* barium dysprosium copper telluride (BaDyCuTe₃) [Cmcm]: r2SCAN+rVV10 K/μ 1.95, longitudinal wave velocity 3.26 km/s, shear wave velocity 1.80 km/s, average speed of sound 2.01 km/s, Debye temperature 191 K, minimum lattice thermal conductivity 0.39 W/m-K
* spinel cadmium indium selenide: r2SCAN+rVV10 K/μ 3.40, longitudinal wave velocity 3.86 km/s, shear wave velocity 1.77 km/s, average speed of sound 2.00 km/s, Debye temperature 200 K, minimum lattice thermal conductivity 0.47 W/m-K